Calculated properties

AgCuBeSiS4 [I-4] by BEEF-vdW => unit cell volume (16 atoms) 295.7 Å³, volume per atom 18.48 Å³
AlN [F-43m] by DFT-PBE => unit cell volume 85.19 Å³, number of formula units Z 4
NiPtZrSi2 [F222] by MACE-MPA-0 (machine-learned potential) => unit cell volume 296.4 Å³, number of atoms in the cell 20
GdY3Ni4Sb4 [P-43m] by DFT-PBEsol => unit cell volume (12 atoms) 247.8 Å³
NaMg2InSe4 [C2] by PET-MAD-S 1.6+D3(BJ) (machine-learned potential) => unit cell volume 442.9 Å³, number of formula units Z 2
Ca2BaO3 [Immm] by DFT (LDA) => unit cell volume (12 atoms) 192.4 Å³, volume per atom 16.04 Å³
Ga4P2AsSb [Cm] by PBEsol+D3(BJ) => unit cell volume (16 atoms) 359.1 Å³
CeGdCl3 [C2/m] by r2SCAN+U => unit cell volume (20 atoms) 576.6 Å³, volume per atom 28.83 Å³
TaSe2 [R-3m] by HSE06+D3(BJ) => unit cell volume (hexagonal axes, 9 atoms) 186.2 Å³, volume per atom 20.68 Å³
Ga3O3N [Imm2] by DFT (r2SCAN) => unit cell volume 288.4 Å³, number of atoms in the cell 28, volume per atom 10.30 Å³
HgCdCs2Cl6 [Fm-3m] by DFT (LDA) => unit cell volume 1091 Å³, number of formula units Z 4
ZnSrO [P4/nmm] by DFT (r2SCAN) => unit cell volume (48 atoms) 789.1 Å³, volume per atom 16.44 Å³
Fe2B2O5 [P-1] by DFT (r2SCAN) => unit cell volume 180.0 Å³, number of atoms in the cell 18, volume per atom 10.00 Å³
InCuAg [P-6m2] by PET-MAD-S 1.6 (machine-learned potential) => unit cell volume 205.3 Å³, number of atoms in the cell 12
cubic BaCl2 [Fm-3m] by PET-OMAD-S (machine-learned potential) => unit cell volume 380.6 Å³, number of formula units Z 4
CuPbPF [P4/mmm] by DFT (r2SCAN) => unit cell volume 75.36 Å³, number of atoms in the cell 4